Computed values

At the evGW0 from r²SCAN level, Ga2Se5 [Pnn2] shows a smallest direct gap from eigenvalue self-consistent GW0 of 2.26 eV.